Calculated properties

compound  space group  system  method  remark  result
Se₂Te  #5  -  rVV10  doubtful: it relaxed to a cell whose proportions differ from the given one's by over 8%; without LO-TO splitting  highest-frequency Γ mode without LO–TO splitting 166 cm-1
Ca3Rh2P3  Cmcm  -  r²SCAN  -  unscreened intraband plasma energy 2.17 eV; smallest eigenvalue of the unscreened plasma frequency tensor 1.26 eV; lowest plasmon energy 16.31 eV; solar energy absorption of an opaque layer 56 %; luminous transmittance of a 10 nm thick film 42 %; spectral width of the indefinite-permittivity range 0.00 eV
Sr₂VMoO₆  #10  -  r2SCAN+U  -  heat of formation -2.79 eV atom⁻¹
L10 NiFe  #123  -3% uniaxial strain along [100]  EAM (force field)  -  lowest optical-branch frequency at the BZ center (negative for an imaginary mode) 355.6 cm-1
Fr₂CdTe₂  #72  Cu dopant on a Cd site, 1 in 6  r²SCAN  -  substitutional energy 1.77 eV
As₂Se₃  #2  Ge dopant on an As site, site 2i at 0.06 0.13 0.16, in the growth that favours it most  r2SCAN+rVV10 with HSE06 band edges  further charges may be stable  E_form (E_F at midgap) 0.58 eV
L21 ZrNi₂Ga  -  -  WC  -  DOS within ~0.2 eV of E_F 0.796 states/eV per atom; mean Fermi velocity ⟨v_F⟩ 3.252 10⁵ m/s
KAlSe₂  #15  -  r2SCAN+rVV10  -  effective mass of electrons at an angle of 14° to the crystallographic c axis 0.24 m₀; effective electron mass m*_e (⊥ to that direction) 0.30 m₀
AlO  #44  -1% biaxial strain in the (010) plane  HSE  -  longest Al–neighbour distance in the first coordination sphere 1.804 Å; strain along the (010) plane normal 0.788 %
Ba₂Sb₂O₂Se₃  #12  p-type conduction  HSE06 + SOC  -  600 K Seebeck coefficient when doped to 1e+18 carriers per cubic centimeter 590 μV/K; 600 K Seebeck coefficient when doped to 1e+19 carriers per cubic centimeter 394 μV/K; 600 K Seebeck coefficient when doped to 1e+20 carriers per cubic centimeter 210 μV/K; 600 K Seebeck coefficient when doped to 1e+21 carriers per cubic centimeter 73 μV/K
LaScNi₂Si₄  #38  -  r²SCAN  -  bulk modulus 125 GPa
Li₃BiO(OH)₄·2H₂O  #2  -  r2SCAN+rVV10  -  electron effective mass m* (in-plane) 3.0 m₀; m*_DOS (electrons) 3.7 m₀; effective density of states in the conduction band at 300 K 1.8e+20 cm⁻³; energy separation between the two lowest conduction bands 0.51 eV; effective hole mass 5.4 m₀; hole effective mass parallel to the layers 3.8 m₀